Formula	Symmetry	Method	Colour CIELAB (L*)	Colour CIELAB (a*)	Colour CIELAB (b*)	Colour CIELAB (C*)
CaAg4Ge2	Cmmm	r2SCAN meta-GGA	79	0.00	2	2
BaSc2Sn2O	P4/mmm	r2SCAN meta-GGA	71	-3	4	5
Y2Ga2Sn	Cmmm	r2SCAN meta-GGA	76	4	1	4
CdP3	Pmmn	r2SCAN meta-GGA	61	9	-6	11
Sr2Ni5Sn4	C2/m	r2SCAN meta-GGA	74	3	10	11
Sc5Zr4Zn	P4/mmm	r2SCAN meta-GGA	77	1	1	1
BaMg2InSn	P4/nmm	r2SCAN meta-GGA	74	-3	-4	5
Li4MgPt2In	P-4m2	r2SCAN meta-GGA	89	-3	17	18
Mg3Ni6Si2	Im-3m	r2SCAN meta-GGA	81	2	2	3
La6AuSe5	C2/m	r2SCAN+rVV10	56	25	7	26
VNiGa2	P4/mmm	r2SCAN meta-GGA	81	-2	8	9
BaNiCuGa	R3m	r2SCAN meta-GGA	79	-2	7	7
BaPtGa	P213	r2SCAN meta-GGA	73	-8	3	9
LaMgNi2Zn2	P-3m1	r2SCAN meta-GGA	83	1	7	7
TiNiRhPt	Pmmm	r2SCAN meta-GGA	85	1	-2	3
YMg2Au3	P-3m1	r2SCAN meta-GGA	85	6	7	9
BaSnGe	P63/mmc	r2SCAN meta-GGA	74	1	-3	3
HfOsGe	P-62m	r2SCAN meta-GGA	74	-4	-3	5
U3Fe2C5	I4/mmm	r2SCAN meta-GGA	75	1	4	4
Sr3Zn8In3	Immm	r2SCAN meta-GGA	88	-1	2	2
SrCa3Au4	P4/mmm	r2SCAN meta-GGA	68	21	0.00	21
Y2Pd4InSn3	P-4m2	r2SCAN meta-GGA	75	4	10	11
CaRuIrGa2	P4/nmm	r2SCAN meta-GGA	83	0.00	5	5
V2W3Cr	Cmmm	r2SCAN meta-GGA	80	-1	0.00	1
Ca2Au6Si	Fm-3m	r2SCAN meta-GGA	85	1	-5	5
BaNbS3	Pm-3m	r2SCAN meta-GGA	64	-6	-15	16
CaRuIrP2	I-4m2	r2SCAN meta-GGA	75	-1	6	6
ErGa6	P4/nbm	r2SCAN meta-GGA	85	2	-2	3
TiZn3	P63/mmc	r2SCAN meta-GGA	74	0.00	1	1
CaY2SnN	P4/mmm	r2SCAN meta-GGA	65	2	-4	4
half-Heusler MnPdSb	F-43m	r2SCAN meta-GGA	63	-1	-9	9
PrPd2Si	Pnma	r2SCAN meta-GGA	78	-2	8	8